First-principles data

With r²SCAN, we obtain for amorphous Fe61B22Ga17 (remark: a learned potential made the glass) a ρ of 7.321 g cm⁻³, an average coordination number Z of 11.76, an average bond distance of 2.478 Å and an E_form of -0.003 eV atom⁻¹. With r²SCAN, we obtain for NbTiSi4 (C2/m) a mass density of 4.899 g cm⁻³, an avg. NN distance rNN of 2.638 Å, a lattice parameter a of 8.859 Å, a unit-cell edge length b of 3.367 Å, a c lattice constant of 6.130 Å and an interaxial angle β in the conventional cell of 110.2 degrees. With r2SCAN+rVV10, we obtain for amorphous Hf39Y23Ta22Zr16 oxide (remark: a learned potential made the glass) a ρ of 7.599 g cm⁻³, an E of 127.343 GPa, a mean number of nearest neighbours around a cation of 6.370, an average bond distance of 2.134 Å and an E_form of -3.591 eV atom⁻¹. With r²SCAN, we obtain for BaSrYNbO6 (F-43m) a mass density of 5.63 g cm⁻³, an energy relative to competing phases of 38 meV per atom and an E_coh of 6.50 eV atom⁻¹. With r²SCAN, we obtain for Ba2SrMg2As4 (C2/m) a mass density of 4.588 g cm⁻³, an avg. NN distance rNN of 2.831 Å, a lattice parameter a of 16.83 Å, a unit-cell edge length b of 4.605 Å, a c lattice constant of 7.117 Å and an interaxial angle β in the conventional cell of 111.2 degrees. With r2SCAN+rVV10, we obtain for Rb2AuBi (Cmcm) a mass density of 6.28 g cm⁻³, an energy relative to competing phases of -28 meV per atom and an E_coh of 2.49 eV atom⁻¹. Calculations on In3SiF7 (Cm) with r2SCAN+rVV10 yield a mass density of 4.58 g cm⁻³. Calculations on Ba11Ir4O24 (I41/a) with r²SCAN yield a mass density of 7.02 g cm⁻³. With r2SCAN+rVV10, we obtain for Cu2C3N3H5I2 (P-1) a mass density of 3.56 g cm⁻³. With r²SCAN, we obtain for LaRhZnSi2 (I-4m2) a mass density of 6.77 g cm⁻³, an energy relative to competing phases of 34 meV per atom, an E_coh of 4.83 eV atom⁻¹ and a DOS at the Fermi level of 0.44 per eV per atom. Calculations on NiRhO3 (R3c) with r²SCAN yield a mass density of 7.10 g cm⁻³, an E_coh of 4.74 eV atom⁻¹ and a DOS at the Fermi level of 0.196 per eV per atom. Calculations on AgV3O8 (P2_1/m) with r²SCAN yield a mass density of 4.32 g cm⁻³, an energy relative to competing phases of -9 meV per atom and an E_coh of 5.53 eV atom⁻¹. Calculations on indium monotelluride (InTe) (I4/mcm) with GGA-PBEsol yield a mass density of 6.61 g cm⁻³, an energy relative to competing phases of 31 meV per atom and a DOS at the Fermi level of 0.11 per eV per atom. As measured, it has a density of 6.29 g/cm³ (tetragonal). Calculations on MgTaRh2 (Fm-3m) with GGA-PBEsol yield a mass density of 11.34 g cm⁻³, an avg. NN distance rNN of 2.694 Å, a lattice parameter a of 6.221 Å and a ⟨dNN⟩ (Rh site, 8-fold coordination) of 2.694 Å. With r2SCAN+U, we obtain for Ni16AlSi7O32 (P-43m) a mass density of 5.29 g cm⁻³, an energy relative to competing phases of 11 meV per atom and a DOS at the Fermi level of 0.20 per eV per atom. With r²SCAN, we obtain for Gd12Ta3SbO28 (C2/m) a mass density of 8.32 g cm⁻³, an energy relative to competing phases of 12 meV per atom and an E_coh of 7.01 eV atom⁻¹. Calculations on La2AuScTe5 (Cmc2_1) with r2SCAN+rVV10 yield a mass density of 7.18 g cm⁻³. With r2SCAN+rVV10, we obtain for Y6Bi2O7 (P-4m2) a mass density of 6.40 g cm⁻³, an E_coh of 6.61 eV atom⁻¹ and a DOS at the Fermi level of 0.08 per eV per atom. With r²SCAN, we obtain for orthorhombic beryllium silicon nitride a mass density of 3.24 g cm⁻³, an energy relative to competing phases of -145 meV per atom and an E_coh of 5.90 eV atom⁻¹. In the lab, BeSiN2 (Pna21) shows a density of 3.24 g/cm³ (298 K, X-ray). Calculations on Sr3LaCr2Mo2O12 (Pm) with r2SCAN+U yield a mass density of 6.07 g cm⁻³. With r²SCAN, we obtain for SnGeSeTe (R3m) a mass density of 5.867 g cm⁻³ and an avg. NN distance rNN of 2.829 Å. With r2SCAN+U+rVV10, we obtain for PtTiSF6 (P-1) a mass density of 4.80 g cm⁻³ and an energy relative to competing phases of 57 meV per atom. Calculations on Ti2ReN4 (P4/nmm) with GGA-PBEsol yield a mass density of 7.86 g cm⁻³, an energy relative to competing phases of 129 meV per atom and a DOS at the Fermi level of 0.28 per eV per atom. With r²SCAN, we obtain for CsNdCdTe3 (Cmcm) a mass density of 5.35 g cm⁻³ and an energy relative to competing phases of -19 meV per atom. When it is measured, the density is 5.596 g/cm³ (orthorhombic, calculated from X-ray cell).